Simulation summary

With DFT (LDA), we obtain for KZnAs (space group P-6m2, No. 187) a unit cell volume (Z = 1) of 74.96 Å³.
Calculations on IrZnGa (space group P-62m) with PET-OMat-S (machine-learned potential) yield a unit cell volume (9 atoms) of 135.2 Å³.
Calculations on Nb2V2C3 (space group C2/m) with PET-MAD-S 1.6 (machine-learned potential) yield a unit cell volume (Z = 2) of 158.7 Å³.
With DFT-r2SCAN, we obtain for claudetite (As2O3) (space group P21/c) a unit cell volume of 326.0 Å³ and a number of atoms in the cell of 20.
With SevenNet-0 (machine-learned potential), we obtain for Y3CuO6 (space group P2/m) a unit cell volume of 130.1 Å³ and a number of formula units Z of 1.
With revPBE+D3, we obtain for Rb2Cu2TiS4 (space group P4_2/mcm, No. 132) a unit cell volume of 396.9 Å³, a number of formula units Z of 2 and a volume per atom of 22.05 Å³.
Calculations on CsCl-type rubidium bromide with DFT-PBE yield a unit cell volume (2 atoms) of 74.13 Å³.
Calculations on strontium selenite (space group P2_1/m, No. 11) with DFT-r2SCAN yield a unit cell volume of 153.5 Å³ and a number of atoms in the cell of 10.